According to r2SCAN+rVV10, the strontium indium aluminum sulfide SrInAlS4 (Cmcm, No. 63) (remark: without LO-TO splitting) has a highest phonon wavenumber at q = 0 (without LO–TO splitting) of 463 cm^-1.
According to DFT-PBEsol, the cesium beryllium arsenide Cs4BeAs2 (R-3m, No. 166) (remark: without LO-TO splitting) has a highest phonon wavenumber at q = 0 (without LO–TO splitting) of 768 cm^-1.